Formula	Space group	Theory	Remark	Result
HgIn4Sb4Se	R3m, #160	PET-OMat-S (machine-learned potential)	-	conventional cell volume (hexagonal axes) 1067 Å³; number of formula units Z 3
CaCoS2O8	C2/m, #12	HISS	-	volume of the conventional unit cell (24 atoms) 298.3 Å³
Sc6V26C27	Pm-3m	DFT (r2SCAN)	-	cell volume (Z = 1) 598.9 Å³
Pb2SSe	R-3m, #166	PW91	-	unit-cell volume (hexagonal axes) 347.3 Å³; number of formula units Z 3
bromine(I) chloride	Cm, #8	DFT-LDA	-	unit-cell volume 226.2 Å³; number of atoms in the cell 8; volume per atom 28.28 Å³
Mg-Zr-Ti compound Mg2Zr2Ti	I4/mmm, #139	DFT (r2SCAN)	-	unit cell volume 217.5 Å³; number of formula units Z 2
MgRu15C64O64	C2/m, #12	r²SCAN+rVV10	-	unit-cell volume (288 atoms) 4375 Å³
scandium indium selenide ScIn3Se6	R-3m, #166	r²SCAN+rVV10	-	unit-cell volume (hexagonal axes) 747.3 Å³; number of formula units Z 3
InGaNSb	Pmn21	r²SCAN+SOC	-	unit cell volume (Z = 2) 169.6 Å³; volume per atom 21.20 Å³
Sr2ErPaBi4	P2/m	r²SCAN+rVV10	-	conventional cell volume (Z = 1) 275.8 Å³
Nb-Ir-Ti-Al compound NbIrTiAl	F-43m, #216	hybrid DFT (HSE06)	not the ground state	cell volume V 249.5 Å³; number of formula units Z 4
B2 LiMg	Pm-3m, #221	DFT-LDA	-	cell volume 38.02 Å³; number of formula units Z 1
ordered Zr0.25Ti1.75N	Amm2, #38	PET-OMat-S (machine-learned potential)	-	volume of the conventional unit cell (24 atoms) 310.5 Å³
TmSc2O4I	P4/mmm, #123	hybrid DFT (HSE06)	-	volume of the conventional unit cell (Z = 1) 128.2 Å³; volume per atom 16.03 Å³
calcium manganese phosphide CaMnP2	Amm2, #38	DFT (r2SCAN)	-	cell volume (32 atoms) 621.4 Å³; volume per atom 19.42 Å³
Y-Pd-Au compound Y5Pd2Au	I4/mcm, #140	DFT (r2SCAN)	-	unit cell volume 796.5 Å³; number of atoms in the cell 32